Simulation summary

When MgSO₃ (R3̄, No. 148) is calculated with vdW-DF3-opt2, the magnetization M is 0.00 μ_B/atom.

When TlInTe (R3̄m, No. 166) is calculated with r2SCAN+rVV10, the magnetization M is 0.00 μ_B/atom.

When Li₂MgSnS₄ (P2₁/c, No. 14) is calculated with r2SCAN, the magnetization M is 0.00 μ_B/atom.

We ran r2SCAN on BaSrHfTiO6 (P4mm) and found that its magnetization M is 0.00 μ_B/atom.

We ran PBEsol on Nb₃BN (Cmcm, No. 63) and found that its magnetization M is 0.00 μ_B/atom.

When LaRhSi (P4/nmm, No. 129) is calculated with r2SCAN+rVV10, the magnetization M is 0.05 μ_B/atom.

We ran r2SCAN on Cr₂NiP (I4̄, No. 82) and found that its magnetization M is 0.00 μ_B/atom.

We ran r2SCAN on Fe₃GaN (R3̄m, No. 166) and found that its magnetization M is 0.00 μ_B/atom.

When Cs₂RbCuS₂ (C2/c, No. 15) is calculated with r2SCAN+rVV10, the magnetization M is 0.00 μ_B/atom.

When Ra₃BaCo₄O₁₂ (P6̄m2, No. 187) is calculated with r2SCAN+U (remark: the magnetic order is undecided), the magnetization M is 0.00 μ_B/atom.

When Ga₄Te₇Cl₂ (P2/m, No. 10) is calculated with r2SCAN+rVV10, the magnetization M is 0.00 μ_B/atom.

When ScMoC2 (P63/mmc) is calculated with PBEsol, the magnetization M is 0.00 μ_B/atom.

When Co₃PtPd₈Ni₄ (R3m, No. 160) (at 4 GPa) is calculated with PBEsol, the magnetization M is 0.68 μ_B/atom.

We ran r2SCAN on La₃InAl₂H₁₈ (P3̄, No. 147) and found that its magnetization M is 0.00 μ_B/atom.

We ran optB86b-vdW on Li₂PtI₆ (R3̄, No. 148) and found that its magnetization M is 0.00 μ_B/atom.

We ran r2SCAN on BaHgS₂ (Pmc2₁, No. 26) and found that its magnetization M is 0.00 μ_B/atom.